Computed values

rVV10 predicts that C3 Hf1 Si2 (space group P3m1, #156) has a unit-cell volume of 70.49 Å³, a number of formula units Z of 1 and a volume per atom of 11.75 Å³.
r²SCAN predicts that Hf5 Sb9 (space group P4/n, #85) has a unit-cell volume of 676.2 Å³ and a number of formula units Z of 2.
PBEsol gives Bi1 La2 O6 Ti1 (space group R3, #146) a unit-cell volume (hexagonal axes, Z = 3) of 470.7 Å³.
r²SCAN gives Ca1 Ge1 Se2 (space group R-3m, #166) a unit-cell volume (hexagonal axes, Z = 3) of 294.8 Å³ and a volume per atom of 24.57 Å³.
PET-MAD-S 1.6 (machine-learned potential) gives Ag1 Li1 Na6 S4 (space group C2/m, #12) a unit-cell volume (24 atoms) of 549.5 Å³.
r2SCAN+rVV10 predicts that GdMgAu2 (space group I4/mmm) has a unit-cell volume of 331.4 Å³ and a number of formula units Z of 4.
PBEsol gives Cr1 Nb5 W4 (space group P4/mmm, #123) a unit-cell volume (Z = 1) of 161.1 Å³.
LDA gives Al1 Ga1 N1 Sb1 (space group P3m1, #156) a unit-cell volume of 72.68 Å³, a number of formula units Z of 1 and a volume per atom of 18.17 Å³.
PET-OMat-S (machine-learned potential) predicts that Al4NPAs2 (space group Cm) has a unit-cell volume (Z = 2) of 302.6 Å³.
r2SCAN+rVV10 gives B1 F7 S1 (space group P23, #195) a unit-cell volume (Z = 4) of 526.3 Å³.
LDA gives calcite-type InBO3 a unit-cell volume (hexagonal axes, Z = 6) of 304.2 Å³.
r2SCAN+rVV10 gives CaLa2YSb4 (space group P2/m) a unit-cell volume of 262.3 Å³ and a number of atoms in the cell of 8.
r2SCAN+rVV10 gives C6 La2 Mn1 Sb1 (space group R3m, #160) a unit-cell volume (hexagonal axes) of 460.5 Å³ and a number of formula units Z of 3.
revTPSS gives Cl4 Cs2 Cu1 (space group Pnma, #62) a unit-cell volume of 961.2 Å³ and a number of atoms in the cell of 28.
Stillinger-Weber (force field) predicts that Cd2 Se1 Te1 (space group P2, #3) has a unit-cell volume of 349.2 Å³, a number of formula units Z of 3 and a volume per atom of 29.10 Å³.
PBEsol predicts that Br4 Na2 Pb1 (space group C2/m, #12) has a unit-cell volume (14 atoms) of 433.6 Å³.